Calculated properties

r2SCAN run on indium(I) sulfide [P-3m1] finished: conventional cell volume = 76.37 Å³, number of atoms in the cell = 3
PBEsol run on austenite (iron) (remark: not the ground state; doubtful) finished: unit cell volume = 40.07 Å³, number of atoms in the cell = 4
r2SCAN+rVV10 run on α-mercurous molybdate finished: cell volume V = 446.6 Å³, number of atoms in the cell = 28
r2SCAN run on CuSe7SiY3 [P63] finished: conventional cell volume (24 atoms) = 555.6 Å³, volume per atom = 23.15 Å³
r2SCAN+rVV10 run on NiI2 [Fd-3m] finished: cell volume = 1387 Å³, number of formula units Z = 16
r2SCAN run on AgLaO7Ta2 [I-4m2] finished: unit cell volume = 324.5 Å³, number of formula units Z = 2
HSE06 run on Ga2GeNa2S6 [Fdd2] finished: unit cell volume = 2123 Å³, number of atoms in the cell = 88
PBEsol run on BaLu2Zr [P-6m2] finished: cell volume = 120.8 Å³, number of atoms in the cell = 4
PET-OMat-S (machine-learned potential) run on Al3As8Ga3In2 [P3m1] finished: unit cell volume = 401.7 Å³, number of formula units Z = 1
HSE06 run on F3Sn [Fm-3m] finished: conventional cell volume (Z = 8) = 666.6 Å³
SevenNet-l3i5 (machine-learned potential) run on CdSnTe4Zn2 [Aem2] finished: cell volume = 1117 Å³, number of atoms in the cell = 32, volume per atom = 34.90 Å³
rVV10 run on Al2Si [P-3m1] finished: volume of the unit cell (3 atoms) = 57.54 Å³, volume per atom = 19.18 Å³
HSE06 run on barium metaniobate [C2/m] finished: volume of the unit cell = 280.9 Å³, number of formula units Z = 2
SCAN+rVV10 run on S2Sc2Se [R-3m] finished: unit cell volume (hexagonal axes, Z = 3) = 336.4 Å³
r2SCAN run on AlGa3In2P6 [P1] finished: volume of the unit cell (12 atoms) = 263.8 Å³
PBEsol run on AuCuNi2 [C2/m] finished: unit cell volume (Z = 2) = 98.18 Å³
r2SCAN+rVV10 run on quaternary Heusler AlCoFeTi finished: cell volume = 189.9 Å³, number of formula units Z = 4
MACE-MPA-0 (machine-learned potential) run on Fe3Pd3Pt2 [R-3m] (remark: not the ground state) finished: unit cell volume (hexagonal axes, Z = 3) = 351.6 Å³
LDA run on Bi2LiO7Sc [C2] finished: volume of the conventional unit cell = 290.4 Å³, number of formula units Z = 2
PBE run on InN2Sc [C2] finished: unit cell volume = 394.1 Å³, number of formula units Z = 8
PET-MAD-S 1.6 (machine-learned potential) run on As5Ga6Sb [Cm] finished: unit-cell volume = 575.0 Å³, number of atoms in the cell = 24
PBEsol run on PtTiZr [P4/nmm] finished: unit cell volume (6 atoms) = 105.0 Å³
r2SCAN run on FeNiP6 [C2/m] finished: unit cell volume (Z = 4) = 462.1 Å³
r2SCAN run on TaPtCu4 [F-43m] finished: unit-cell volume = 306.1 Å³, number of formula units Z = 4, volume per atom = 12.76 Å³
r2SCAN run on Bi2LiO6Pt [P21/c] finished: volume of the unit cell (20 atoms) = 248.6 Å³
PET-OMat-S (machine-learned potential) run on AsClCuIn [I212121] finished: unit cell volume (Z = 4) = 410.8 Å³
r2SCAN run on C4MoNbW2 [Cmm2] finished: unit cell volume = 170.7 Å³, number of atoms in the cell = 16
r2SCAN+rVV10 run on Br9K3Mo2 [P63/m] finished: unit cell volume (28 atoms) = 840.3 Å³
PBEsol run on CNNaO [R3m] finished: conventional cell volume (hexagonal axes, Z = 3) = 170.2 Å³
PBEsol run on Pt5Ni2 [I4/mmm] finished: cell volume V = 192.5 Å³, number of formula units Z = 2
PET-OMat-S (machine-learned potential) run on HfW [P4/mmm] finished: cell volume V = 37.48 Å³, number of formula units Z = 1
HSE06 run on RbNbAsO5Cl [P4/nmm] finished: unit cell volume (Z = 2) = 352.7 Å³